DFT results

dimolybdenum trioxide (Mo2O3) (No. 167) was studied in r2SCAN+U, quasi-harmonic to first order, at constant pressure, with the electrons' part, if any, where its Cp(300 K) from r2SCAN+U equals 96.0 J/(mol K).